Simulation summary

When hexagonal ScNi₅ (P6/mmm) is calculated with r²SCAN, the net moment is 0.32 μB/atom.
We ran revPBE on LiYbW2O8 (P2/c) and found that its net moment is 0.08 μB/atom.